zinc hydroxyfluoride (Zn(OH)F) [Pnma] / r2SCAN / total magnetic moment per atom 0.00 Bohr magnetons per atom
terbium nickel silicide (TbNiSi2) [Cmcm] / r2SCAN / E_form -0.89 eV per atom
TaCo2Al intermetallic [P4/mmm] / r2SCAN / θ_D from the mean sound velocity 447.2 K
rhenium manganese boride (Re2MnB3) [Cmcm], spin-restricted / PBE / mass per unit volume 13.43 g cm⁻³ / cohesive energy (E_coh) 6.62 eV per atom / DOS(E_F) 0.76 per eV per atom
KCuSe [P63/mmc] / HSE06+D3 / theoretical minimum vertical gap between the valence and conduction bands 1.59 eV / mass per unit volume 4.44 g cm⁻³ / formation energy ΔE_cp relative to the most competing phases -35 meV/atom
Ba2LaBiO6 [C2/m] / HSE06 / ε(0) 24.8
sodium antimony disulfide (NaSbS2) [R-3m] / r²SCAN+rVV10 / total magnetic moment per atom 0.00 Bohr magnetons per atom
thallium indium fluoride (TlInF6) [R-3] / r²SCAN+rVV10 / total magnetic moment per atom 0.00 Bohr magnetons per atom